1. Rb<sub>4</sub>Al<sub>2</sub>S<sub>5</sub> in No. 33: r2SCAN+rVV10 single-crystal elastic constant C44 10.0 GPa, single-crystal elastic constant C55 10.4 GPa, single-crystal elastic constant C66 14.2 GPa
2. Ruddlesden–Popper NaLaTiO<sub>4</sub>: r²SCAN single-crystal elastic constant C11 217 GPa, single-crystal elastic constant C12 68.8 GPa, single-crystal elastic constant C13 96.6 GPa, single-crystal elastic constant C33 154 GPa, single-crystal elastic constant C44 51.7 GPa, single-crystal elastic constant C66 76.0 GPa
3. C<sub>7</sub>H<sub>2</sub>BrF<sub>4</sub>NO in No. 2: r2SCAN+rVV10 single-crystal elastic constant C11 19.1 GPa, single-crystal elastic constant C12 12.5 GPa, single-crystal elastic constant C13 15.7 GPa, single-crystal elastic constant C22 28.1 GPa, single-crystal elastic constant C23 9.2 GPa, single-crystal elastic constant C33 42.3 GPa
4. CoNi<sub>3</sub>Si<sub>4</sub> in No. 6: r²SCAN single-crystal elastic constant C46 -2.3 GPa
5. Cu<sub>5</sub>(NH<sub>3</sub>)<sub>4</sub>(CN)<sub>6</sub> in No. 14: r2SCAN+rVV10 single-crystal elastic constant C46 4.9 GPa
6. BiNiO<sub>4</sub> in No. 109: r2SCAN+U single-crystal elastic constant C11 274 GPa, single-crystal elastic constant C12 6.2 GPa, single-crystal elastic constant C13 119 GPa, single-crystal elastic constant C33 351 GPa, single-crystal elastic constant C44 72.4 GPa, single-crystal elastic constant C66 12.2 GPa
7. Fe<sub>2</sub>Pd<sub>7</sub> in No. 69: r²SCAN single-crystal elastic constant C11 229 GPa, single-crystal elastic constant C12 167 GPa, single-crystal elastic constant C13 138 GPa, single-crystal elastic constant C22 226 GPa, single-crystal elastic constant C23 161 GPa, single-crystal elastic constant C33 233 GPa
8. Ni<sub>3</sub>Zn<sub>2</sub>Sb in No. 164: r²SCAN single-crystal elastic constant C11 235 GPa, single-crystal elastic constant C12 126 GPa, single-crystal elastic constant C13 104 GPa, single-crystal elastic constant C33 244 GPa, single-crystal elastic constant C44 32.9 GPa, single-crystal elastic constant C14 30.1 GPa